{"formula": "PaSc2Tl3Te6", "sg": "C2/m", "xc": "r²SCAN+rVV10", "magnetic moment [μB per formula unit]": 2.00}
{"formula": "NiMnTe2O8", "sg": "P-3m1", "xc": "HSE12s", "remark": "doubtful: the run may have ended in a false, metastable or unconverged electronic or spin state; another spin order may be lower", "magnetic moment [μB per formula unit]": 3.0}
{"formula": "TiO2(B)", "xc": "HSE", "magnetic moment [μB per formula unit]": 0.00}
{"formula": "Al2CoMn", "sg": "P4/mmm", "xc": "HLE17", "magnetic moment [μB per formula unit]": 3.56}
{"formula": "SnThLi2", "sg": "Fm-3m", "xc": "GGA-PBE", "magnetic moment [μB per formula unit]": 0.00}
{"formula": "AgLuPbF6", "sg": "P-62c", "xc": "PBE0", "magnetic moment [μB per formula unit]": 0.00}
{"formula": "Al4Ag8La", "sg": "I4/mcm", "xc": "GGA-PBEsol", "magnetic moment [μB per formula unit]": 0.00}
{"formula": "CoRuMnSi", "sg": "F-43m", "xc": "TM", "magnetic moment [μB per formula unit]": 4.00}